{"formula": "Pd7Pt4Cu", "sg": "P-3m1", "xc": "r2SCAN meta-GGA", "DOS at the Fermi level [per eV per atom]": 1.51}